Calculated properties

r2SCAN+U predicts that Sr3Fe3SbSi2O14 (P321) has a frequency of the lowest Γ-point optical mode of 39 1/cm.
r2SCAN meta-GGA gives Sr₂Pt₆Ge₃ (P6̄2m) a dip position in the reflection spectrum of 460 nm and a reflectance at the local minimum of the reflection spectrum of 49 %.
r2SCAN+rVV10 predicts that Li2Ca3Br8 (Cmce) has an energy separation between the two highest valence bands of 0.00 eV.
r2SCAN+rVV10 predicts that C₁₁H₁₃ON₄Cl (P1) has a computed bandgap energy of 3.4 eV.
HSE06+D3(BJ) gives VNO2F6 (Cmmm) (at 1 GPa) (remark: without LO-TO splitting) a highest Γ-point phonon frequency of 2529 1/cm.
r2SCAN+U predicts that Ni₂FeNbO₆ (R3) has a magnetization M of 0.0 μB per atom.
r2SCAN meta-GGA gives TiNiPdCu (I4̄m2) a ΔE_f of -0.4 eV per atom.
HSE06 hybrid DFT predicts that PuHfBr6 (C2/m) has a computed minimum direct band gap of 0.32 eV.
r2SCAN meta-GGA gives a (010)-oriented surface of Ag₂CdGeTeSe₃ (Cm) (remark: on (010), next to Ag, Cd and Se) a DFT-r2SCAN energy of side-by-side H₂ dissociation products of 0.16 eV.
r2SCAN meta-GGA predicts that an excess electron self-trapped as a small polaron in CdZn₃Se₄ (P4̄3m) (remark: no self-trapped carrier was found) has an energy gain of the trapped state over the delocalized state of 0.00 eV.
r2SCAN meta-GGA gives Zr₂Ni₂Cu (Immm) a density of 7.82 g/cm³, a signed distance to the hull of all other phases (positive above) of 39 meV atom⁻¹, an energy of cohesion of 5.25 eV per atom and a DOS at E_F of 0.74 per eV per atom.
r2SCAN meta-GGA predicts that a (101)-oriented surface of CaPtGe (Pnma) has an adsorption energy of CO calculated with the r²SCAN functional of -1.442 eV.